Simulation summary

Task: estimate the perturbation theory (r2SCAN) result for rhombohedral GeSi2 (R-3, #148) (temperature: 600, bands: hse06, carriers: electrons, doping: 21).
Answer: optical dielectric constant (AMSET input) 17.9

Q: What does r2SCAN+rVV10 give for amorphous (SiO2)0.953(La2O3)0.047 (remark: a learned potential made the glass; the cells have voids)?
A: The harmonic specific heat at 100 K is 0.241 J/(g K), the harmonic specific heat at 150 K is 0.371 J/(g K), the harmonic specific heat at 200 K is 0.480 J/(g K), the harmonic specific heat at 250 K is 0.571 J/(g K), the harmonic specific heat at 300 K is 0.648 J/(g K) and the harmonic specific heat at 400 K is 0.764 J/(g K).

Task: estimate the r²SCAN result for monoclinic BaRhNbO6 (C2, #5).
Answer: nearest-neighbour Rh–O distance 1.87 Å, nearest-neighbour Nb–O distance 1.89 Å and nearest-neighbour Ba–O distance 2.63 Å

Q: What does r2SCAN+rVV10 give for monoclinic Y4GaTe2Se (P2/m, #10)?
A: The Drude plasma frequency is 3.35 eV, the RMS Fermi velocity is 5.83 ×10⁵ m/s, the interconnect figure of merit ρλ is 26.6 ×10⁻¹⁶ Ω m², the min. plasma freq. is 3.05 eV, the ħω_p (max) is 3.53 eV and the best-axis ρλ is 23.8 ×10⁻¹⁶ Ω m².

Task: estimate the r2SCAN+rVV10 result for orthorhombic Al4NP3 (Amm2, #38).
Answer: mean atomic volume 17.5 A^3/atom

Task: estimate the HSE06+D3 result for orthorhombic NbBr2Cl2 (Immm, #71).
Answer: net magnetization 0.00 Bohr magnetons per atom

Q: What does r2SCAN+rVV10 give for amorphous 48.6ZrO2·40.9HfO2·10.5Ta2O5 (remark: a learned potential made the glass)?
A: The harmonic specific heat at 500 K is 0.394 J/(g K) and the harmonic specific heat at 600 K is 0.408 J/(g K).

Q: What does PET-OMat-S (machine-learned potential) give for orthorhombic Nb5Mo (Cmmm, #65)?
A: The bulk modulus B is 181 GPa.

Q: What does r²SCAN give for hexagonal ScTiZn6 (P-6m2, #187)?
A: The size of the Ti NMR quadrupolar coupling CQ is 12.0 MHz and the highest nuclear quadrupole resonance frequency of titanium is 2.58 MHz.

Task: estimate the r²SCAN result for orthorhombic ZrFeAl4 (Pmma, #51).
Answer: net magnetization 0.00 Bohr magnetons per atom

Task: estimate the r²SCAN result for monoclinic Rb2K2V2O7 (C2/m, #12).
Answer: zz component of the K electric-field-gradient tensor in its principal axis system -0.89 ×10²¹ V/m², EFG asymmetry parameter η at the K site 0.91, size of the K NMR quadrupolar coupling CQ 1.30 MHz, highest nuclear quadrupole resonance frequency of potassium 0.736 MHz, zz component of the V electric-field-gradient tensor in its principal axis system 3.69 ×10²¹ V/m² and EFG asymmetry parameter η at the V site 0.26

Q: What does r2SCAN+U give for BaLaCr2O8 (C2)?
A: The nearest-neighbour Cr–O distance is 1.63 Å, the nearest-neighbour La–O distance is 2.38 Å and the nearest-neighbour Ba–O distance is 2.81 Å.